| formula | space group | method | remark | result |
|---|---|---|---|---|
| ε-Hf₃N₂ | - | DFT-LDA | - | cell volume V (hexagonal axes) 199.2 Å³; number of atoms in the cell 15 |
| WSe₃ | P2₁/c | PET-MAD-S 1.6 (machine-learned potential) | doubtful | cell volume (Z = 8) 723.2 Å³; volume per atom 22.60 Å³ |
| Hg₂RbAsBr₂ | Amm2 | r2SCAN+rVV10 | - | unit cell volume 405.5 Å³; number of atoms in the cell 12 |
| Ta₂HfC₃ | P3̄m1 | MACE-MPA-0 (machine-learned potential) | - | cell volume V 69.16 Å³; number of atoms in the cell 6 |
| Ni₂Ga₃ | P3̄m1 | MACE-MPA-0 (machine-learned potential) | - | conventional cell volume (Z = 1) 70.89 Å³ |
| InIr₇ | Fm3̄m | DFT-LDA | - | unit cell volume (32 atoms) 462.5 Å³; volume per atom 14.45 Å³ |
| C6H10Ag2I2N2S2 | P-1 | r2SCAN+rVV10 | - | cell volume V 636.5 Å³; number of atoms in the cell 48 |
| BeNi₃Sc₂ | R3̄m | r²SCAN | - | unit-cell volume (hexagonal axes, Z = 3) 235.8 Å³ |
| C7H4BrNS | P21 | r2SCAN+D3(BJ) | - | unit cell volume 350.0 Å³; number of formula units Z 2; volume per atom 12.50 Å³ |
| IrCr₂ | C2/m | PET-OMat-S (machine-learned potential) | - | volume of the unit cell 150.9 Å³; number of atoms in the cell 12 |
| CrGaS2Br2 | Pmm2 | rev-vdW-DF2 | - | cell volume (Z = 1) 136.3 Å³; volume per atom 22.71 Å³ |
| Kurrol's salt KPO₃ | - | r²SCAN | - | unit cell volume (40 atoms) 647.2 Å³ |
| CdKPO₄ | Cmcm | r²SCAN | - | unit cell volume (28 atoms) 375.2 Å³ |
| MoZrN₂ | P6̄m2 | PET-MAD-S 1.6 (machine-learned potential) | - | conventional cell volume (Z = 1) 44.44 Å³ |
| pyrochlore Hf₂Y₂O₇ | - | r2SCAN+rVV10 | - | conventional cell volume 1134 Å³; number of formula units Z 8; volume per atom 12.89 Å³ |
| NbW₂ZrC₄ | C2/m | SevenNet-0 (machine-learned potential) | - | unit-cell volume (Z = 2) 180.9 Å³ |
| AlBNAs | P6̄m2 | PBEsol+D3(BJ) | - | unit cell volume (4 atoms) 58.47 Å³; volume per atom 14.62 Å³ |
| Sc₅BN₆ | P3m1 | r²SCAN | - | unit cell volume (Z = 1) 158.9 Å³ |
| NbMoCN | P3m1 | GGA-PBE | - | unit cell volume (4 atoms) 43.49 Å³ |
| VFeCoGe | F-43m | SevenNet-l3i5 (machine-learned potential) | - | volume of the unit cell 191.0 Å³; number of atoms in the cell 16; volume per atom 11.94 Å³ |
| EuYbH2I2 | P4mm | r2SCAN+rVV10 | - | unit cell volume (6 atoms) 142.4 Å³ |
| Th3P4-type Th₃Sb₄ | - | HSEsol | - | volume of the conventional unit cell 813.7 Å³; number of formula units Z 4 |
| NiAs-type CrTe | - | r²SCAN | - | volume of the conventional unit cell 95.11 Å³; number of formula units Z 2 |
| ZnCN₂ | I4̄2d | PET-OMat-S (machine-learned potential) | - | conventional cell volume (Z = 8) 435.8 Å³; volume per atom 13.62 Å³ |
| stishovite (SiO2) | P42/mnm | r2SCAN0 | - | cell volume (6 atoms) 45.72 Å³ |
| MnSi2 | Fm-3m | PET-OMat-S (machine-learned potential) | - | unit cell volume (12 atoms) 163.0 Å³ |
| SnCaO₃ | Cmcm | MACE-MPA-0 (machine-learned potential) | - | unit-cell volume (Z = 4) 252.4 Å³ |
| chalcopyrite CuAlSe2 | I-42d | r²SCAN | - | unit cell volume 345.8 Å³; number of atoms in the cell 16; volume per atom 21.61 Å³ |
| AlRaO₆I | P312 | PET-MAD-S 1.6 (machine-learned potential) | - | unit cell volume 133.8 Å³; number of formula units Z 1 |
| Mg₂Co₂O₈H₇ | Pm | r²SCAN | - | cell volume V (Z = 1) 146.5 Å³ |
| Al₃In₃SbP₂As₃ | P31m | PET-OMat-S+D3(BJ) (machine-learned potential) | - | unit cell volume 305.5 Å³; number of formula units Z 1 |
| ScSiSe | P4/nmm | r²SCAN | - | cell volume (6 atoms) 113.0 Å³ |